First-principles data

crystal	space group	theory	energy of formation [eV per atom]
Y8RhCu2	C2/m	DFT-r2SCAN	-0.23
ZrRu2N	P4/nmm	vdW-DF2	-0.66
Al6PAs5	R3	DFT-PBEsol	-0.45
SrMgHg2In2	P-3m1	DFT-r2SCAN	-0.35